Simulation summary

At the SOGGA11 level, francium rubidium tantalum telluride (FrRb$_2$TaTe$_4$) (I$\bar{4}$2m) shows a conventional cell volume of 967.0 Å³ and a number of atoms in the cell of 16.

According to r2SCAN+rVV10, GeSi$_2$P$_4$ (I$\bar{4}$2m) has a unit cell volume (Z = 2) of 270.3 Å³.

At the HISS level, NiAs-type IrSn (P6$_3$/mmc) shows a volume of the conventional unit cell (4 atoms) of 75.88 Å³.

At the r²SCAN level, open-framework silicon (Si24) shows a unit-cell volume of 496.8 Å³ and a number of atoms in the cell of 24.

At the MACE-MPA-0 (machine-learned potential) level, ruthenium cobalt nickel silicide (RuCo$_2$NiSi$_8$) (R3m) shows a unit cell volume (hexagonal axes) of 490.0 Å³ and a number of formula units Z of 3.

At the r²SCAN level, CeIn<sub>4</sub>Pd<sub>2</sub> (Pnma, no. 62) shows a volume of the unit cell of 613.5 Å³ and a number of formula units Z of 4.

According to MACE-MPA-0 (machine-learned potential), AlPd<sub>4</sub>U (F-43m, no. 216) has a unit-cell volume (Z = 4) of 425.8 Å³.

According to r²SCAN, silver orthosilicate (P4$_2$/n) has a unit cell volume (Z = 2) of 261.5 Å³.